Calculated properties

Task: estimate the r²SCAN result for the (100) surface of Ta4FeP [P4/mcc] (P-terminated, with Ta beneath and, on the other side, Ta-terminated, with Ta and Fe beneath).
Answer: averaged surface energy E_surf 2.56 J m-2 and mean tensile surface stress τ (in-plane average) -0.4 N/m

Q: What does r²SCAN give for the (100) surface of NbO2 (niobium dioxide) [I41/a] (terminated by 2 O, with Nb beneath and, on the other side, O-terminated, with O and Nb beneath)?
A: The averaged surface energy E_surf is 1.20 J m-2 and the mean tensile surface stress τ (in-plane average) is -0.1 N/m.

Task: estimate the r²SCAN result for the (110) surface of ZrTaSb [I4/mmm] (ZrSb-terminated, with Ta beneath and, on the other side, Ta-terminated, with ZrSb beneath).
Answer: averaged surface energy E_surf 1.54 J m-2 and mean tensile surface stress τ (in-plane average) 1.8 N/m

Q: What does r²SCAN give for the (10-11) surface of La2Rh3Ir [R-3m] (ending in Rh over La and, on the other side, ending in La over Rh2Ir)?
A: The averaged surface energy E_surf is 1.62 J m-2 and the mean tensile surface stress τ (in-plane average) is 3.2 N/m.

Task: estimate the r²SCAN result for the (100) surface of YScAl4 [F-43m] (ending in 2 Al over Y and, on the other side, ending in Sc over 2 Al).
Answer: averaged surface energy E_surf 1.59 J m-2 and mean tensile surface stress τ (in-plane average) 1.3 N/m

Task: estimate the r²SCAN result for the (01-12) surface of CaMg2Ag2Sn2 [R-3m] (Ca-terminated, with Ag beneath and, on the other side, Ag-terminated, with Mg beneath).
Answer: averaged surface energy E_surf 0.91 J m-2 and mean tensile surface stress τ (in-plane average) 0.0 N/m

Task: estimate the r²SCAN result for the (001) surface of SrAl2S4 (strontium thioaluminate) [Fddd] (terminated by half a plane of Sr, with S beneath).
Answer: averaged surface energy E_surf 0.56 J m-2, filled surface-state position with respect to the VB maximum 0.53 eV, depth of empty surface states below the conduction band minimum 0.61 eV and mean tensile surface stress τ (in-plane average) -0.3 N/m

Q: What does r²SCAN give for the (0001) surface of NiCuSb2 [P-3m1] (Sb-terminated, with Ni beneath and, on the other side, Cu-terminated, with Sb beneath)?
A: The averaged surface energy E_surf is 0.89 J m-2 and the mean tensile surface stress τ (in-plane average) is 1.3 N/m.

Q: What does r²SCAN give for the (100) surface of TaNb2Ir [P42/mmc] (Nb-terminated, with Ta2Ir beneath and, on the other side, Nb2Ir-terminated, with Nb beneath)?
A: The averaged surface energy E_surf is 2.84 J m-2 and the mean tensile surface stress τ (in-plane average) is 3.4 N/m.

Task: estimate the r²SCAN result for the (001) surface of ordered Hf0.75Ti0.25Si [Pm] (Ti-terminated, with Si beneath and, on the other side, Hf-terminated, with Si beneath).
Answer: averaged surface energy E_surf 2.44 J m-2 and mean tensile surface stress τ (in-plane average) -0.4 N/m

Task: estimate the r²SCAN result for the (20-1) surface of Mn4As3 [C2/m] (ending in Mn over MnAs and, on the other side, ending in Mn over As).
Answer: averaged surface energy E_surf 0.79 J m-2 and mean tensile surface stress τ (in-plane average) 0.8 N/m

Q: What does r2SCAN+rVV10 give for the (0001) surface of TlBi2 [P6/mmm] (Tl-terminated, with 2 Bi beneath and, on the other side, terminated by 2 Bi, with Tl beneath)?
A: The averaged surface energy E_surf is 0.48 J m-2 and the mean tensile surface stress τ (in-plane average) is 0.0 N/m.

Task: estimate the r2SCAN+rVV10 result for the (33-1) surface of MgCd2Te3 [Cc] (MgCd2Te3-terminated, with MgCd2Te3 beneath).
Answer: averaged surface energy E_surf 0.40 J m-2 and mean tensile surface stress τ (in-plane average) 0.2 N/m

Q: What does r²SCAN give for the (211) surface of filled skutterudite LaRu4P12 (P-terminated, with LaRu2 beneath and, on the other side, P-terminated, with P, P, P and Ru2P2 beneath)?
A: The averaged surface energy E_surf is 1.73 J m-2 and the mean tensile surface stress τ (in-plane average) is 0.0 N/m.

Q: What does r²SCAN give for the (11-20) surface of Ca3BiO6 [R-3] (O-terminated, with O beneath and, on the other side, O-terminated, with Ca, O and Ca beneath)?
A: The averaged surface energy E_surf is 0.77 J m-2 and the mean tensile surface stress τ (in-plane average) is 0.1 N/m.

Q: What does r²SCAN give for the (10-11) surface of Sr2Mg17 [P63/mmc] (terminated by 3 Mg, with Sr beneath and, on the other side, Sr-terminated, with 2 Mg beneath)?
A: The averaged surface energy E_surf is 0.77 J m-2 and the mean tensile surface stress τ (in-plane average) is 0.3 N/m.